Simulation summary

* ZrMo [P4/nmm]: DFT-HSE06 conventional cell volume 75.20 Å³, number of formula units Z 2, volume per atom 18.80 Å³